DFT results

Crystal	Space group	Method	Elastic modulus c46 [GPa]
CCsN5O2	C2/c, No. 15	r2SCAN meta-GGA	4.1